Within r²SCAN+rVV10, TlNpI<sub>6</sub> (C2/m) is found to have a total spin moment per formula unit of 0.00 μB.